DFT results

crystal, space group, system, functional, remark, result
Hf3ZrC4, P4/mmm, "tantalum-for-hafnium substitution (Ta_Hf) (site 1 of 2), 1 of 12 replaced", OFR2, -, electronic density of states near the Fermi level (within about 0.4 eV) 0.149 states/eV per atom
ZrMo2N3, P63/mcm, -, HSE06, -, electronic density of states near the Fermi level (within about 0.4 eV) 0.382 states/eV per atom
Y15ScSi16, Fmm2, -, HSE06, -, electronic density of states near the Fermi level (within about 0.4 eV) 0.410 states/eV per atom
TaNb3S8, R3m, -, rVV10, -, electronic density of states near the Fermi level (within about 0.4 eV) 0.688 states/eV per atom; shear modulus (VRH average) 25.94 GPa; Young's modulus (Voigt–Reuss–Hill average) 66.72 GPa; C11 173.2 GPa; C12 63.38 GPa; C13 11.09 GPa
GePbC2, P3m1, -, r²SCAN, -, electronic density of states near the Fermi level (within about 0.4 eV) 0.113 states/eV per atom
HfMoNi6, P-6m2, "Mn substituting for Ni (site 1 of 2), 1 in 18", GGA-PBEsol, -, electronic density of states near the Fermi level (within about 0.4 eV) 0.770 states/eV per atom
Y3O, R-3c, -, BEEF-vdW, -, electronic density of states near the Fermi level (within about 0.4 eV) 1.087 states/eV per atom
Fe2Pt3Al, Cmmm, non-spin-polarized, GGA-PBEsol, -, electronic density of states near the Fermi level (within about 0.4 eV) 1.610 states/eV per atom
Zr, Fm-3m, -, AM05, -, electronic density of states near the Fermi level (within about 0.4 eV) 1.497 states/eV per atom
HfTiPt3Ni3, Fmmm, at 6 gigapascals, v2-sregTM, -, electronic density of states near the Fermi level (within about 0.4 eV) 0.484 states/eV per atom
V6RhCu, Pm-3, "neutral oxygen interstitial (O_i), supercell size: 32 atoms", HSE12s, -, electronic density of states near the Fermi level (within about 0.4 eV) 0.722 states/eV per atom
MnCo4Ga3, R-3m, "iron-for-cobalt substitution (Fe_Co) (8-fold site), 1 of 16 replaced", r²SCAN, "doubtful: the average over energy may be far from the value at the Fermi level itself, and can even change the other way", electronic density of states near the Fermi level (within about 0.4 eV) 0.583 states/eV per atom; spin polarisation near the Fermi level 1.18 %
FeCoSi, Pnma, -, GGA-PBEsol, -, electronic density of states near the Fermi level (within about 0.4 eV) 1.139 states/eV per atom; spin polarisation near the Fermi level -27.81 %; highest spin moment of any atom 1.407 μB
La2Pt3Al4Sn, P-4m2, "neutral Al vacancy (site 3 of 3), 30-atom cell", GGA-PBEsol, -, electronic density of states near the Fermi level (within about 0.4 eV) 0.642 states/eV per atom
Sc6Ru4FeCo, P4/mmm, 1 + 1 superlattice, HISS, doubtful, electronic density of states near the Fermi level (within about 0.4 eV) 0.344 states/eV per atom
Y2MnFe3Al4C2, Fmmm, -, r2SCAN+rVV10, -, electronic density of states near the Fermi level (within about 0.4 eV) 0.550 states/eV per atom
CuTiGe, Pnma, "arsenic-for-germanium substitution (As_Ge), dopant: As, 25%", HISS, -, electronic density of states near the Fermi level (within about 0.4 eV) 0.424 states/eV per atom
Pd8In2Bi, P4/mmm, "neutral In interstitial, 33-atom cell", GGA-PBEsol, -, electronic density of states near the Fermi level (within about 0.4 eV) 0.375 states/eV per atom
Nb4Te4SeS, P2/m, (2+2) SL, GGA-PBEsol, -, electronic density of states near the Fermi level (within about 0.4 eV) 0.400 states/eV per atom
Sr3RuO6, R-3, -, GGA-PBEsol, -, electronic density of states near the Fermi level (within about 0.4 eV) 0.400 states/eV per atom; spin polarisation near the Fermi level 80.82 %; highest spin moment of any atom 1.137 μB
CoNiCu2, P-6m2, "Al substituting for Ni, 1 in 9", GGA-PBEsol, -, electronic density of states near the Fermi level (within about 0.4 eV) 0.961 states/eV per atom; spin polarisation near the Fermi level -41.79 %; M_tot per cell 14.53 μB; highest spin moment of any atom 1.585 μB
BaScB2O6, R-3, "neutral Sc-on-Ba antisite, 40-atom cell", r²SCAN, -, electronic density of states near the Fermi level (within about 0.4 eV) 0.505 states/eV per atom
NbTi2SnS8, C2, -, HSE06+D3(BJ), -, electronic density of states near the Fermi level (within about 0.4 eV) 0.241 states/eV per atom
CoNb3S6, P6322, "cadmium-for-cobalt substitution (Cd_Co), 1 of 4 replaced", r²SCAN, -, electronic density of states near the Fermi level (within about 0.4 eV) 0.374 states/eV per atom
ZrSn3Se8, P2/m, -, rVV10, doubtful, electronic density of states near the Fermi level (within about 0.4 eV) 0.279 states/eV per atom
Fe3PdTe8, C2/m, -, GGA-PBEsol, -, electronic density of states near the Fermi level (within about 0.4 eV) 0.890 states/eV per atom; spin polarisation near the Fermi level -39.10 %; highest spin moment of any atom 1.092 μB
FeCo2Ni2, P4/n, (2+2) SL, r²SCAN, -, electronic density of states near the Fermi level (within about 0.4 eV) 0.833 states/eV per atom; spin polarisation near the Fermi level -67.80 %; highest spin moment of any atom 2.961 μB
Cu2Ni2TeO6, C2/m, -, vdW-DF-cx+U, -, electronic density of states near the Fermi level (within about 0.4 eV) 0.176 states/eV per atom; spin polarisation near the Fermi level 21.87 %; highest spin moment of any atom 1.709 μB
Pd6Au5Ag, P2/m, -, r²SCAN, -, electronic density of states near the Fermi level (within about 0.4 eV) 0.734 states/eV per atom
W2MoN3, C2, -, HISS, -, electronic density of states near the Fermi level (within about 0.4 eV) 0.440 states/eV per atom
HfZr3TiN5, I4mm, -, LDA, -, electronic density of states near the Fermi level (within about 0.4 eV) 0.370 states/eV per atom
MoCo2Ni, I-4m2, "iron-for-molybdenum substitution (Fe_Mo), 1 of 9 replaced", r²SCAN, -, electronic density of states near the Fermi level (within about 0.4 eV) 0.700 states/eV per atom; spin polarisation near the Fermi level -9.74 %; M_tot per cell 25.45 μB; highest spin moment of any atom 3.076 μB